DFT results

Q: What does r²SCAN give for 1T-GeS2 in P-3m1 (remark: doubtful: it includes the strain energy of another functional's geometry)?
A: The energy relative to the P3121 structure is 48.12 meV/atom.